Calculated properties

When Ba2Mn4As2Se3 (space group No. 119) is calculated with r²SCAN+rVV10, the theoretical density is 5.32 g/cm³, the decomposition energy ΔEd (compound minus competing phases) is 58 meV atom⁻¹ and the cohesion energy is 4.14 eV per atom.